1. K2GeF6 (P-3m1), Al_Ge defect: r2SCAN with HSE06 band edges (remark: further charges may be stable) trap level E_t − E_v (0/-) 3.64 eV, trap depth E_c − E_t (0/-) 5.10 eV
2. TiRh6Al (P4/mmm): r²SCAN mean atomic volume 13.8 Å³/atom
3. RuFeLaGe2 (I-4m2), Va_Ru^0 defect, 25-atom simulation cell: HSE06 DOS within ~0.4 eV of E_F 0.367 states/eV per atom, degree of spin polarisation around E_F 8.82 %, net spin magnetic moment per cell 10.34 μ_B, highest spin magnetic moment among all atomic sites 2.922 μ_B
4. YAgCdCl6 (P-31c): r2SCAN+rVV10 Cd–Cl nearest-neighbor distance 2.63 Å, Y–Cl nearest-neighbor distance 2.64 Å, Ag–Cl nearest-neighbor distance 2.75 Å